Pt5Ag4 (I4/mmm, tetragonal) by DFT (r2SCAN) -> shortest Pt–Ag bond length 2.81 angstrom, nearest-neighbour spacing d(Pt–Pt) 2.81 angstrom
CsGaH4 (Pnma, orthorhombic) by DFT (r2SCAN) -> electron mass parallel to the c-axis 0.76 m_0, electron m* (∥ b) 0.89 m_0, electron effective mass along a 0.97 m_0
La3Rh4Sn2 (C2/m, monoclinic) by DFT (r2SCAN) -> lanthanum 5d density of states at the Fermi energy per eV per lanthanum atom 0.47, lanthanum 4f density of states at the Fermi energy per eV per lanthanum atom 0.064, rhodium 4d density of states at the Fermi energy per eV per rhodium atom 0.38, tin 5s density of states at the Fermi energy per eV per tin atom 0.031, tin 5p density of states at the Fermi energy per eV per tin atom 0.45
V2Te (I4/mmm, tetragonal) by hybrid DFT (HSE06) -> N(E) within ~0.2 eV of EF 0.807 states/eV per atom, Fermi velocity averaged over the Fermi surface 3.741 10⁵ m/s